DFT results

1. CrSbSe3 (P21/m), at 300 K: r²SCAN+rVV10 Λ_median of heat-carrying phonons 64 nm, thermal-conductivity-weighted median phonon group velocity 2.0 km/s, median lifetime of heat-carrying phonons 27 ps
2. CrSiF6 (P-1), at 300 K: r²SCAN+U Λ_median of heat-carrying phonons 11 nm, thermal-conductivity-weighted median phonon group velocity 2.9 km/s, median lifetime of heat-carrying phonons 3.5 ps
3. norrishite (KLiMn2Si4O12), temperature: 300 K: r²SCAN+U Λ_median of heat-carrying phonons 7.1 nm, thermal-conductivity-weighted median phonon group velocity 4.1 km/s, median lifetime of heat-carrying phonons 1.5 ps
4. Sr6Te3Se2S (C2/m, #12), temperature: 300 K: r²SCAN+rVV10 Λ_median of heat-carrying phonons 36 nm, thermal-conductivity-weighted median phonon group velocity 2.0 km/s, median lifetime of heat-carrying phonons 16 ps
5. CoTi2O2(PO4)2 (P21/c, #14), temperature: 300 K: r²SCAN+U Λ_median of heat-carrying phonons 25 nm, thermal-conductivity-weighted median phonon group velocity 3.5 km/s, median lifetime of heat-carrying phonons 6.6 ps
6. Ca2SnSe3 (P-3m1, #164), temperature: 300 K: r²SCAN+rVV10 Λ_median of heat-carrying phonons 8.5 nm, thermal-conductivity-weighted median phonon group velocity 2.0 km/s, median lifetime of heat-carrying phonons 4.5 ps
7. arsenopyrite-type FeAsTe, temperature: 600 K: r²SCAN Λ_median of heat-carrying phonons 43 nm, thermal-conductivity-weighted median phonon group velocity 3.0 km/s, median lifetime of heat-carrying phonons 14 ps
8. CaBiRuO6 (P-31c, #163), temperature: 300 K: r²SCAN Λ_median of heat-carrying phonons 38 nm, thermal-conductivity-weighted median phonon group velocity 2.5 km/s, median lifetime of heat-carrying phonons 15 ps
9. LiU3O8 (Amm2, #38), temperature: 300 K: r²SCAN+U Λ_median of heat-carrying phonons 33 nm, thermal-conductivity-weighted median phonon group velocity 2.8 km/s, median lifetime of heat-carrying phonons 7.9 ps
10. CoCr(BO3)2 (R-3, #148), temperature: 600 K: r²SCAN+U Λ_median of heat-carrying phonons 32 nm, thermal-conductivity-weighted median phonon group velocity 5.0 km/s, median lifetime of heat-carrying phonons 5.9 ps
11. TiV3O8 (P1, #1), temperature: 600 K: r²SCAN+U Λ_median of heat-carrying phonons 13 nm, thermal-conductivity-weighted median phonon group velocity 3.7 km/s, median lifetime of heat-carrying phonons 3.2 ps
12. AgGa5Se4S4 (P-42m, #111), temperature: 600 K: r²SCAN Λ_median of heat-carrying phonons 12 nm, thermal-conductivity-weighted median phonon group velocity 1.7 km/s, median lifetime of heat-carrying phonons 6.7 ps
13. SrSnIrO6 (P-31c, #163), temperature: 300 K: r²SCAN Λ_median of heat-carrying phonons 31 nm, thermal-conductivity-weighted median phonon group velocity 2.4 km/s, median lifetime of heat-carrying phonons 13 ps
14. Zn2Ge3O8 (P4332, #212), temperature: 600 K: r²SCAN Λ_median of heat-carrying phonons 61 nm, thermal-conductivity-weighted median phonon group velocity 3.6 km/s, median lifetime of heat-carrying phonons 17 ps
15. Ca2YNbO6 (P21/c, #14), temperature: 300 K: r²SCAN Λ_median of heat-carrying phonons 15 nm, thermal-conductivity-weighted median phonon group velocity 3.5 km/s, median lifetime of heat-carrying phonons 3.9 ps
16. Cu2ZnSnTe2Se2 (Fmm2, #42), temperature: 300 K: r²SCAN+rVV10 Λ_median of heat-carrying phonons 120 nm, thermal-conductivity-weighted median phonon group velocity 2.0 km/s, median lifetime of heat-carrying phonons 56 ps
17. TiVF6 (R-3, #148), temperature: 600 K: r²SCAN+U Λ_median of heat-carrying phonons 2.9 nm, thermal-conductivity-weighted median phonon group velocity 3.0 km/s, median lifetime of heat-carrying phonons 1.2 ps
18. wurtzite BP (P63mc), at 600 K: r²SCAN Λ_median of heat-carrying phonons 210 nm, thermal-conductivity-weighted median phonon group velocity 6.6 km/s, median lifetime of heat-carrying phonons 35 ps
19. Zr2RuPtSb2 (I-42d, #122), temperature: 300 K: r²SCAN Λ_median of heat-carrying phonons 73 nm, thermal-conductivity-weighted median phonon group velocity 2.5 km/s, median lifetime of heat-carrying phonons 27 ps
20. Hf2ZrN4 (Cmcm, #63), temperature: 600 K: r²SCAN Λ_median of heat-carrying phonons 6.5 nm, thermal-conductivity-weighted median phonon group velocity 2.9 km/s, median lifetime of heat-carrying phonons 2.5 ps
21. Ag2Sc2GeO6 (C2/m, #12), temperature: 600 K: r²SCAN Λ_median of heat-carrying phonons 15 nm, thermal-conductivity-weighted median phonon group velocity 3.8 km/s, median lifetime of heat-carrying phonons 3.8 ps
22. Sr5Te4Se (I4/mmm, #139), temperature: 600 K: r²SCAN+rVV10 Λ_median of heat-carrying phonons 14 nm, thermal-conductivity-weighted median phonon group velocity 1.8 km/s, median lifetime of heat-carrying phonons 7.2 ps
23. CaInF3 (R3m), at 300 K: r²SCAN Λ_median of heat-carrying phonons 20 nm, thermal-conductivity-weighted median phonon group velocity 2.0 km/s, median lifetime of heat-carrying phonons 10 ps
24. chalcopyrite magnesium germanium diphosphide, temperature: 600 K: r²SCAN Λ_median of heat-carrying phonons 79 nm, thermal-conductivity-weighted median phonon group velocity 3.2 km/s, median lifetime of heat-carrying phonons 24 ps